First-principles data

PBE+D3(BJ) predicts that orthorhombic Ga4N3P (Imm2, #44) has a cell volume V (16 atoms) of 217.8 Å³.
PBE+D3(BJ) predicts that zinc-blende AlP (F-43m) has a cell volume V of 161.6 Å³ and a number of atoms in the cell of 8.
r2SCAN gives monoclinic indium tantalum telluride (InTaTe4) (P2/c, #13) a cell volume V (12 atoms) of 378.3 Å³ and a volume per atom of 31.53 Å³.
HSE06 predicts that trigonal tin mercury lead sulfide (Sn3Hg2PbS6) (P-31m, #162) has a cell volume V of 292.8 Å³ and a number of formula units Z of 1.
r2SCAN gives cubic barium yttrium bismuth oxide (Ba2YBiO6) (Pn-3, #201) a cell volume V (40 atoms) of 636.0 Å³.
r2SCAN predicts that trigonal Mg2Ga4O2S5Cl2 (P-3m1, #164) has a cell volume V (Z = 2) of 580.2 Å³.
r²SCAN+rVV10 predicts that ZnGe2HfO5 (P3m1) has a cell volume V (Z = 1) of 132.9 Å³.
r2SCAN predicts that trigonal La2YPo3 (P-3m1, #164) has a cell volume V of 209.9 Å³, a number of formula units Z of 1 and a volume per atom of 34.99 Å³.
AM05 gives D022 VPt3 a cell volume V of 114.4 Å³ and a number of atoms in the cell of 8.
r2SCAN gives Ce2Os3Si (R-3m) a cell volume V (hexagonal axes) of 316.8 Å³ and a number of atoms in the cell of 18.
r2SCAN predicts that Sc5MoN6 (C2/m) has a cell volume V (24 atoms) of 263.0 Å³.
r²SCAN+rVV10 predicts that BiCdS2Cl (Pnma) has a cell volume V (20 atoms) of 472.0 Å³ and a volume per atom of 23.60 Å³.
HSE06 gives trigonal ZrSeS (P3m1, #156) a cell volume V (3 atoms) of 82.23 Å³ and a volume per atom of 27.41 Å³.
PET-OMAD-S+D3(BJ) (machine-learned potential) gives In4Al5Ga3P6As6 (P1) a cell volume V of 540.0 Å³, a number of formula units Z of 1 and a volume per atom of 22.50 Å³.
r2SCAN gives LiGaSTe (I212121) a cell volume V of 391.8 Å³ and a number of atoms in the cell of 16.
r2SCAN predicts that tetragonal titanium selenide (Ti3Se) (P4_2/n, #86) has a cell volume V of 519.4 Å³ and a number of atoms in the cell of 32.
r2SCAN predicts that ScInAlN3 (P3m1) has a cell volume V (24 atoms) of 258.1 Å³ and a volume per atom of 10.76 Å³.
MACE-MPA-0 (machine-learned potential) predicts that orthorhombic Mo-Pt-Co compound MoPt2Co (Cmcm, #63) has a cell volume V of 226.4 Å³ and a number of formula units Z of 4.
PBEsol gives Au8In (C2/m) a cell volume V (18 atoms) of 312.9 Å³.
r2SCAN predicts that orthorhombic Ni4GeSi3 (Pmm2, #25) has a cell volume V of 94.03 Å³, a number of formula units Z of 1 and a volume per atom of 11.75 Å³.
r²SCAN+rVV10 predicts that trigonal Sn3S3Se2Te (P3m1, #156) has a cell volume V of 230.4 Å³, a number of formula units Z of 1 and a volume per atom of 25.60 Å³.
PBEsol predicts that tetragonal iron platinum palladium silicide (Fe2PtPdSi2) (P4mm, #99) has a cell volume V (Z = 1) of 76.46 Å³.
r²SCAN+SOC predicts that PbCdSn2Se4 (P2/m) has a cell volume V of 213.6 Å³ and a number of atoms in the cell of 8.
rev-vdW-DF2 predicts that monoclinic titanium triselenide (TiSe3) (P2_1/m, #11) has a cell volume V (8 atoms) of 169.8 Å³.
r2SCAN gives orthorhombic Fe-Ni compound Fe3Ni (Cmmm, #65) a cell volume V of 91.92 Å³, a number of formula units Z of 2 and a volume per atom of 11.49 Å³.
PBEsol predicts that cubic Lu-Li compound LuLi (Pm-3m, #221) has a cell volume V of 45.91 Å³ and a number of atoms in the cell of 2.
r2SCAN gives hexagonal yttrium oxide (Y3O2) (P6_3/mmc, #194) a cell volume V of 220.0 Å³ and a number of atoms in the cell of 10.
PET-OMat-S (machine-learned potential) gives monoclinic Sr-Al-In compound Sr3Al2In4 (C2/m, #12) a cell volume V of 533.9 Å³, a number of atoms in the cell of 18 and a volume per atom of 29.66 Å³.
PBE+D3(BJ) predicts that tetragonal tin cadmium oxide (SnCdO2) (P4mm, #99) has a cell volume V (4 atoms) of 66.71 Å³ and a volume per atom of 16.68 Å³.
BLYP gives monoclinic Hg6TeSSe4 (Cm, #8) a cell volume V of 814.0 Å³ and a number of formula units Z of 2.
MACE-MPA-0 (machine-learned potential) predicts that rhombohedral SrAlB2O6 (R-3, #148) has a cell volume V (hexagonal axes) of 344.0 Å³ and a number of atoms in the cell of 30.
PBEsol gives rhombohedral Sc-Ir-Tl compound Sc4Ir2Tl (R-3m, #166) a cell volume V (hexagonal axes) of 413.1 Å³ and a number of atoms in the cell of 21.